First-principles data

With r2SCAN+rVV10 with HSE06 band edges, we obtain for Li2S(111) (Fm-3m)/Ca4Sb2O(001) (I4/mmm) a valence band offset ΔEv (positive if lower in the substrate) of -1.74 eV and a conduction band offset ΔEc (positive if lower in the substrate) of 1.22 eV.

Calculations on largely disordered Mg on amorphous Al2O3 with 2 O/nm² between them with r2SCAN meta-GGA (remark: a learned potential made the glass) yield a Φm,vac (separated metal slab) of 3.725 eV and an ideal work of separation with unrelaxed surfaces of 2.739 J/m2.

Calculations on ScTiAu2 [P4/mmm] with HSE06 hybrid DFT yield a density of states within about 0.2 eV of the Fermi energy of 0.464 states/eV per atom, a spin polarisation of the electronic states near the Fermi level of -10.19 % and a max. atomic spin moment ms of 1.242 μB.

With r2SCAN meta-GGA, we obtain for the 119Sn Mössbauer spectrum of In15O24Sn [C2, No. 5] an isomer shift (IS) at the Sn site relative to CaSnO3 or SnO2 of 0.42 mm/s, a quadrupole splitting (QS) at the Sn site of 0.45 mm/s, a zz component of the Sn electric-field-gradient tensor in its principal axis system of -4.92 ×10²¹ V/m² and a (Vxx − Vyy)/Vzz at the Sn site of 0.81.

With r2SCAN meta-GGA, we obtain for PtSi2Ti2 [P4/mbm, No. 127] an average energy of a set of vacancies of 1.48 eV.

With r2SCAN meta-GGA, we obtain for Ir2CrGa [I4/mmm] an unscreened plasma frequency of 2.55 eV, a r.m.s. Fermi speed of 3.45 ×10⁵ m/s, a product of electrical resistivity ρ and carrier mean free path λ of 29.8 ×10⁻¹⁶ Ω m², an ωp,min of 1.64 eV, a Drude plasma energy (maximum over directions) of 3.77 eV and a ρ0λ along the best axis of 14.6 ×10⁻¹⁶ Ω m².

With r2SCAN meta-GGA, we obtain for Nb14TiV [P4/mmm, No. 123] an average Bader volume of Ti of 12.1 Å³, an average Bader volume of Nb of 18.4 Å³ and an average Bader volume of V of 14.3 Å³.

With r2SCAN meta-GGA, we obtain for NaNb9Se2W4 [P4/mmm, No. 123] a formation energy of -0.3 eV atom⁻¹.

With r2SCAN meta-GGA, we obtain for Ag2BaS2 [P-3m1, No. 164] a conduction-band Fröhlich electron–phonon coupling constant of 0.927, an electron polaron stabilization energy of 26 meV, an electron polaron effective mass of 0.25 m₀, a Fröhlich electron-phonon coupling parameter for holes of 1.70, a polaron binding energy for holes of 48 meV and a m* (hole polaron) of 1.1 m₀.

Calculations on CaCuO6Pt2 [Cmmm, No. 65] (start: r²SCAN+U) with G0W0 from r2SCAN+U yield a G0W0 band gap starting from r2SCAN+U of 1.84 eV, a minimum spin-conserving direct band gap (G0W0 on r2SCAN+U) of 2.13 eV, a conduction band edge spin splitting (G0W0 on r2SCAN+U) of 0.00 eV and a valence band edge spin splitting (G0W0 on r2SCAN+U) of 0.00 eV.

Calculations on ordered AlAs0.375Sb0.625 [R3m, No. 160] (at 8 GPa) with r2SCAN meta-GGA yield a hole effective mass (harmonic mean over directions) of 0.318 m₀.

Calculations on Cu5O2(AsO4)2 [P-1] with r2SCAN+DMFT at 600 K yield a percentage of magnetic-ion-derived states at the poorer edge of the DMFT gap Eg, reported as 0 if Eg is zero or set by a wide band of 54 %.

Calculations on Mn2AlPt [P4/mmm] with WC (remark: not the ground state) yield a total magnetic moment per atom of 1.7 μ_B/atom.

Calculations on Fm-3m LiH(100) on F-43m CdS(110) with r2SCAN+rVV10 with HSE06 band edges yield a valence band offset ΔEv (positive if lower in the substrate) of 0.00 eV and a conduction band offset ΔEc (positive if lower in the substrate) of 1.86 eV.

With r2SCAN meta-GGA, we obtain for Hf4ZnZr [P4/mmm, No. 123] a R at λ = 450 nm of 50 %, a R at λ = 550 nm of 52 %, a R at λ = 633 nm of 53 % and a R at λ = 650 nm of 54 %.

Calculations on Ga2NiPd [P21, No. 4] with r2SCAN meta-GGA yield a L* (CIELAB colour) of 80, an a* coordinate in CIELAB color space of 1, a yellowness (b*) of 4 and a C* of 4.

Calculations on Dy2S4Sr [Pnma, No. 62] (at 600 K) with r2SCAN meta-GGA yield a κ_lat of 1.2 W/m·K, a lattice contribution to thermal conductivity in the isotopically pure limit of 1.2 W/m·K, a lattice thermal conductivity at a crystallite size of 100 nm of 0.98 W/m·K, a thermal diffusivity due to phonons of 0.71 mm²/s, a volumetric specific heat at constant volume of 1.66 MJ/(m³ K) and a heat-capacity-weighted anharmonic linewidth (% of frequency) of 4.9.

With r2SCAN meta-GGA, we obtain for Al3FePt12 [P4/mmm, No. 123] an average volume per atom of 15 Å3/atom.

Calculations on a-Ge34Te34Se32 (at.%) with r2SCAN with HSE06's shift (remark: a learned potential made the glass) yield a n at 1550 nm of 3.383.

Calculations on Co2LiSi [Fm-3m, No. 225] with HSE06 hybrid DFT yield an average volume per atom of 10 Å3/atom.

With r2SCAN meta-GGA, we obtain for MgRh2In2 [Imma] an elastic stiffness constant C44 of 58.0 GPa, an elastic stiffness constant C55 of 33.6 GPa and an elastic stiffness constant C66 of 58.7 GPa.

Calculations on Sr3Ga2Sb4 [C2/c] (at 300 K) with r2SCAN+rVV10 yield a κ_lat of 1.3 W/m·K, a lattice contribution to thermal conductivity in the isotopically pure limit of 1.3 W/m·K, a lattice thermal conductivity at a crystallite size of 100 nm of 0.98 W/m·K, a thermal diffusivity due to phonons of 1.0 mm²/s, a volumetric specific heat at constant volume of 1.25 MJ/(m³ K) and a heat-capacity-weighted anharmonic linewidth (% of frequency) of 1.9.

Calculations on Ba3P14(010) (P21/c) deposited on ScN(100) (Fm-3m) with r2SCAN+rVV10 yield an interfacial work of separation of 0.438 J/m2, a minimum interfacial distance of 2.73 angstrom and an interface dipole of 0.791 eV.

Calculations on MgPt3 [Pm-3m, No. 221] with HSE06 hybrid DFT yield a softest optical mode frequency at q = 0 (negative if unstable) of 120.7 1/cm.